Computed values

Crystal	Symmetry	Method	Result
Sc<sub>3</sub>Pd<sub>2</sub>Al<sub>7</sub>	R-3m	DFT-r2SCAN	E<sub>hull</sub> 25 meV/atom; E<sub>coh</sub> 4.46 eV atom⁻¹; total DOS at the Fermi energy 0.47 per eV per atom; band-structure Sommerfeld coefficient γ<sub>band</sub> 13.2 mJ/(mol K²); mass per unit volume 4.30 g/cm³
CeNi<sub>5</sub>In	P6<sub>3</sub>/mmc	DFT-r2SCAN	E<sub>hull</sub> 0.0 meV/atom; E<sub>coh</sub> 4.54 eV atom⁻¹; total DOS at the Fermi energy 0.93 per eV per atom; band-structure Sommerfeld coefficient γ<sub>band</sub> 15.40 mJ/(mol K²); mass per unit volume 9.12 g/cm³
Zr<sub>2</sub>CoSi<sub>2</sub>	C2/m	DFT-r2SCAN	E<sub>hull</sub> 0.0 meV/atom; E<sub>coh</sub> 5.98 eV atom⁻¹; total DOS at the Fermi energy 0.37 per eV per atom; band-structure Sommerfeld coefficient γ<sub>band</sub> 4.40 mJ/(mol K²); mass per unit volume 6.18 g/cm³
La<sub>2</sub>MgNi<sub>4</sub>Si<sub>3</sub>	P-4m2	DFT-r2SCAN	E<sub>hull</sub> 29 meV/atom; E<sub>coh</sub> 4.86 eV atom⁻¹; total DOS at the Fermi energy 0.54 per eV per atom; band-structure Sommerfeld coefficient γ<sub>band</sub> 12.8 mJ/(mol K²); mass per unit volume 6.18 g/cm³
CuAu<sub>5</sub>In<sub>2</sub>	Pbam	DFT-r2SCAN	E<sub>hull</sub> 46 meV/atom; E<sub>coh</sub> 3.34 eV atom⁻¹; total DOS at the Fermi energy 0.28 per eV per atom; band-structure Sommerfeld coefficient γ<sub>band</sub> 5.20 mJ/(mol K²); mass per unit volume 14.85 g/cm³; ΔH<sub>f</sub> (incl. SOC) -0.113 eV atom⁻¹
SrCu<sub>5</sub>Al<sub>7</sub>	Imm2	DFT-r2SCAN	E<sub>hull</sub> 46 meV/atom; E<sub>coh</sub> 3.84 eV atom⁻¹; total DOS at the Fermi energy 0.23 per eV per atom; band-structure Sommerfeld coefficient γ<sub>band</sub> 7.2 mJ/(mol K²); mass per unit volume 5.01 g/cm³
Pt<sub>6</sub>ZnBi	P4/mmm	DFT-r2SCAN	E<sub>hull</sub> 45 meV/atom; E<sub>coh</sub> 4.95 eV atom⁻¹; total DOS at the Fermi energy 0.51 per eV per atom; band-structure Sommerfeld coefficient γ<sub>band</sub> 9.60 mJ/(mol K²); mass per unit volume 18.58 g/cm³; ΔH<sub>f</sub> (incl. SOC) -0.158 eV atom⁻¹
Th<sub>4</sub>GeSe<sub>2</sub>S	P2/m	r²SCAN+rVV10	E<sub>hull</sub> 8 meV/atom; E<sub>coh</sub> 6.40 eV atom⁻¹; total DOS at the Fermi energy 0.65 per eV per atom; band-structure Sommerfeld coefficient γ<sub>band</sub> 12.32 mJ/(mol K²); mass per unit volume 9.54 g/cm³; ΔH<sub>f</sub> (incl. SOC) -1.647 eV atom⁻¹
ScMn<sub>6</sub>Ge<sub>6</sub>	P6/mmm	DFT-r2SCAN	E<sub>hull</sub> 3 meV/atom; E<sub>coh</sub> 3.88 eV atom⁻¹; total DOS at the Fermi energy 0.23 per eV per atom; band-structure Sommerfeld coefficient γ<sub>band</sub> 7.2 mJ/(mol K²); mass per unit volume 7.32 g/cm³
BaNiN	P4<sub>2</sub>/mmc	DFT-r2SCAN	E<sub>hull</sub> 71 meV/atom; total DOS at the Fermi energy 0.43 per eV per atom; band-structure Sommerfeld coefficient γ<sub>band</sub> 3.00 mJ/(mol K²); mass per unit volume 6.27 g/cm³
Y<sub>2</sub>GeS	I4<sub>1</sub>/amd	DFT-r2SCAN	E<sub>hull</sub> 0.0 meV/atom; E<sub>coh</sub> 5.50 eV atom⁻¹; total DOS at the Fermi energy 0.14 per eV per atom; band-structure Sommerfeld coefficient γ<sub>band</sub> 1.28 mJ/(mol K²); mass per unit volume 4.99 g/cm³
Ti<sub>3</sub>TaZn<sub>2</sub>	Pmmm	DFT-r2SCAN	E<sub>hull</sub> 36 meV/atom; E<sub>coh</sub> 4.30 eV atom⁻¹; total DOS at the Fermi energy 0.74 per eV per atom; band-structure Sommerfeld coefficient γ<sub>band</sub> 10.50 mJ/(mol K²); mass per unit volume 7.80 g/cm³; ΔH<sub>f</sub> (incl. SOC) -0.147 eV atom⁻¹
LaFeGa4	Cmcm	DFT-r2SCAN	E<sub>hull</sub> 116 meV/atom; E<sub>coh</sub> 3.70 eV atom⁻¹; total DOS at the Fermi energy 0.44 per eV per atom; band-structure Sommerfeld coefficient γ<sub>band</sub> 6.24 mJ/(mol K²); mass per unit volume 6.97 g/cm³
La<sub>2</sub>Pd<sub>5</sub>Cu<sub>2</sub>In	P4/mbm	DFT-r2SCAN	E<sub>hull</sub> 19 meV/atom; E<sub>coh</sub> 4.52 eV atom⁻¹; total DOS at the Fermi energy 0.33 per eV per atom; band-structure Sommerfeld coefficient γ<sub>band</sub> 7.7 mJ/(mol K²); mass per unit volume 9.56 g/cm³
Ca<sub>8</sub>Al<sub>2</sub>Si	Immm	DFT-r2SCAN	E<sub>hull</sub> 82 meV/atom; E<sub>coh</sub> 2.78 eV atom⁻¹; total DOS at the Fermi energy 0.34 per eV per atom; band-structure Sommerfeld coefficient γ<sub>band</sub> 8.9 mJ/(mol K²); mass per unit volume 1.98 g/cm³
MgNiCuSn	F-43m	DFT-r2SCAN	E<sub>hull</sub> 77 meV/atom; E<sub>coh</sub> 3.52 eV atom⁻¹; total DOS at the Fermi energy 0.28 per eV per atom; band-structure Sommerfeld coefficient γ<sub>band</sub> 2.64 mJ/(mol K²); mass per unit volume 7.37 g/cm³; ΔH<sub>f</sub> (incl. SOC) -0.138 eV atom⁻¹
Ni4GaSn	Pmc21	DFT-r2SCAN	E<sub>hull</sub> 61 meV/atom; E<sub>coh</sub> 4.32 eV atom⁻¹; total DOS at the Fermi energy 0.34 per eV per atom; band-structure Sommerfeld coefficient γ<sub>band</sub> 4.80 mJ/(mol K²); mass per unit volume 9.37 g/cm³; ΔH<sub>f</sub> (incl. SOC) -0.203 eV atom⁻¹
Rh<sub>3</sub>Si<sub>7</sub>	Im-3m	DFT-r2SCAN	E<sub>hull</sub> 110 meV/atom; E<sub>coh</sub> 5.31 eV atom⁻¹; total DOS at the Fermi energy 0.019 per eV per atom; band-structure Sommerfeld coefficient γ<sub>band</sub> 0.4 mJ/(mol K²); mass per unit volume 5.78 g/cm³
CaScNi<sub>2</sub>Ga	Imm2	DFT-r2SCAN	E<sub>hull</sub> 107 meV/atom; E<sub>coh</sub> 4.06 eV atom⁻¹; total DOS at the Fermi energy 0.74 per eV per atom; band-structure Sommerfeld coefficient γ<sub>band</sub> 8.70 mJ/(mol K²); mass per unit volume 5.21 g/cm³
Sr<sub>2</sub>AlS<sub>8</sub>O<sub>28</sub>	P2<sub>1</sub>/c	DFT-r2SCAN	E<sub>hull</sub> 12 meV/atom; E<sub>coh</sub> 4.56 eV atom⁻¹; total DOS at the Fermi energy 0.22 per eV per atom; band-structure Sommerfeld coefficient γ<sub>band</sub> 19.9 mJ/(mol K²); mass per unit volume 2.68 g/cm³
Ca<sub>2</sub>IrPtSn<sub>4</sub>	Amm2	DFT-r2SCAN	E<sub>hull</sub> 1 meV/atom; E<sub>coh</sub> 4.45 eV atom⁻¹; total DOS at the Fermi energy 0.35 per eV per atom; band-structure Sommerfeld coefficient γ<sub>band</sub> 6.48 mJ/(mol K²); mass per unit volume 8.65 g/cm³; ΔH<sub>f</sub> (incl. SOC) -0.688 eV atom⁻¹
V6MoGe2	C2/m	DFT-r2SCAN	E<sub>hull</sub> 97 meV/atom; E<sub>coh</sub> 4.86 eV atom⁻¹; total DOS at the Fermi energy 0.83 per eV per atom; band-structure Sommerfeld coefficient γ<sub>band</sub> 17.73 mJ/(mol K²); mass per unit volume 7.39 g/cm³
Sc<sub>4</sub>Ru<sub>3</sub>Rh	I4/mmm	DFT-r2SCAN	E<sub>hull</sub> 0.0 meV/atom; E<sub>coh</sub> 5.77 eV atom⁻¹; total DOS at the Fermi energy 0.54 per eV per atom; band-structure Sommerfeld coefficient γ<sub>band</sub> 10.16 mJ/(mol K²); mass per unit volume 7.45 g/cm³
Sc<sub>2</sub>FeSi<sub>2</sub>	Immm	DFT-r2SCAN	E<sub>hull</sub> 50 meV/atom; E<sub>coh</sub> 5.08 eV atom⁻¹; total DOS at the Fermi energy 0.47 per eV per atom; band-structure Sommerfeld coefficient γ<sub>band</sub> 5.50 mJ/(mol K²); mass per unit volume 4.11 g/cm³